First-principles data

crystal, space group, system, theory, remark, maximum drift velocity of electrons [10⁷ cm/s], field at which electrons reach 90% of their maximum velocity [kV/cm], field at the electrons' peak velocity [kV/cm], fall of the electrons' velocity between the field of its maximum and twice that field [%], drift velocity of electrons at 20 kV/cm [10⁷ cm/s], mean energy of electrons at 20 kV/cm [eV]
tetragonal Ag1 Al1 Mg2 Te4, I4̄2m, "bands: hse06, direction: fastest, kelvin: 300, field: 20, length: 50, deformation: 1.7", "ensemble Monte Carlo (on r2SCAN's valleys corrected by HSE06, with an input set by hand)", with an input chosen by hand, 1.28, 25, 36, 23, 1.023, 0.069